formula & functional & remark & electron barrier [eV] & hole barrier [eV] \\
\hline
film of Mg$_{3}$La on AlN(0001) & r2SCAN with HSE06 band edges & this method failed its lab check & 2.50 & 3.11 \\
TiAl(101) contact on Mg$_{2}$NF(100) & r2SCAN+rVV10 with HSE06 band edges & this method failed a lab check: a barrier's change between two metals on one substrate & 1.26 & 2.41 \\
monolayer SnSe on VSe2 & r2SCAN+rVV10 with HSE06 band edges & this method failed a lab check: a barrier's change between two contacts, against spectra & 1.424 & 0.121 \\
film of ScAg$_{4}$ on ZnO(0001) & r2SCAN with HSE06 band edges & this method failed its lab check & -0.70 & 3.20 \\